Calculations on TlSbI4 in P21 with HSE06+D3 yield a net magnetisation of 0.00 μB per formula unit.
Calculations on IrSiTe in Pbca with HSEsol yield a net magnetisation of 0.00 μB per formula unit.
Calculations on Co3Pd5 in Pmm2 with PBEsol (remark: another spin order may be lower) yield a net magnetisation of 7.17 μB per formula unit.
With r2SCAN, we obtain for CaZnSn in P63mc a net magnetisation of 0.00 μB per formula unit.
With r2SCAN, we obtain for Zr2SbP in P63/mmc a net magnetisation of 0.00 μB per formula unit.
Calculations on MgRh2Sn in Fm-3m with r2SCAN yield a net magnetisation of 0.00 μB per formula unit.
Calculations on MnO in R3m with r2SCAN+U yield a net magnetisation of 0.00 μB per formula unit.
Calculations on Sc2MnZnC in P4/mmm with r2SCAN yield a net magnetisation of 0.00 μB per formula unit.
With r2SCAN, we obtain for Li4Cd5As5 in R3m a net magnetisation of 0.00 μB per formula unit.
Calculations on BaSO4 in P6222 with r2SCAN yield a net magnetisation of 0.00 μB per formula unit.
Calculations on SrSbF5 in Pbcm with r2SCAN+rVV10 yield a net magnetisation of 0.00 μB per formula unit.
With r2SCAN, we obtain for K2FeIO6 in R-3m a net magnetisation of 0.00 μB per formula unit.
Calculations on NaInSnS4 in P4122 with r2SCAN yield a net magnetisation of 0.00 μB per formula unit.
Calculations on Pu2Pt2Sn in P4/mbm with PBEsol+SOC (remark: other calculations of this phase find no net moment) yield a net magnetisation of 9.17 μB per formula unit.
With r2SCAN, we obtain for CsWO3F in P-1 a net magnetisation of 0.00 μB per formula unit.
With PBEsol+SOC, we obtain for GdAgTe2 in P-421m a net magnetisation of 0.00 μB per formula unit.